Computed values

compound, space group, theory, result
TaPt3, P21/m, r2SCAN, volume of the conventional unit cell (Z = 4) 250.7 Å³; volume per atom 15.67 Å³
monoclinic MnGeI₄, C2/m, r²SCAN+rVV10, volume of the conventional unit cell 414.2 Å³; number of formula units Z 2; volume per atom 34.52 Å³
monoclinic Ti₃GaAl₂, C2/m, r2SCAN, volume of the conventional unit cell 190.0 Å³; number of formula units Z 2
trigonal Sn₂Pb₃Si₃, P3m1, MACE-MPA-0 (machine-learned potential), volume of the conventional unit cell (8 atoms) 250.7 Å³; volume per atom 31.34 Å³
orthorhombic NaMoO₃, Cmcm, SCAN, volume of the conventional unit cell 240.8 Å³; number of formula units Z 4; volume per atom 12.04 Å³
LaFe2Ge2, I4/mmm, PET-OMat-S (machine-learned potential), volume of the conventional unit cell 175.3 Å³; number of atoms in the cell 10
Zr6FeIn2, P-62m, PBEsol, volume of the conventional unit cell 186.6 Å³; number of formula units Z 1
rock-salt zirconium carbide, -, "r²SCAN, at 300 K with vibrations", volume of the conventional unit cell 105.4 Å³; number of atoms in the cell 8
orthorhombic Ti₂NbGe₆, C222, r²SCAN+SOC, volume of the conventional unit cell 286.0 Å³; number of atoms in the cell 18
monoclinic NaSb, P2₁/c, PBEsol, volume of the conventional unit cell 464.6 Å³; number of atoms in the cell 16
trigonal GaB₂PAs₂, P3m1, PBEsol, volume of the conventional unit cell (6 atoms) 93.50 Å³; volume per atom 15.58 Å³
rhombohedral MgMoN₂, R3̄m, r2SCAN, volume of the conventional unit cell (hexagonal axes) 118.1 Å³; number of formula units Z 3
orthorhombic Al₄GaN₃O₃, Pmm2, r²SCAN50, volume of the conventional unit cell 123.0 Å³; number of formula units Z 1; volume per atom 11.18 Å³
monoclinic GaInB₂N₄, P2/m, MACE-MPA-0 (machine-learned potential), volume of the conventional unit cell 93.49 Å³; number of atoms in the cell 8; volume per atom 11.69 Å³
tetragonal SiPb, I4̄m2, LDA, volume of the conventional unit cell 91.45 Å³; number of formula units Z 2
monoclinic YAgSe₂, P2/m, LDA, volume of the conventional unit cell (8 atoms) 194.2 Å³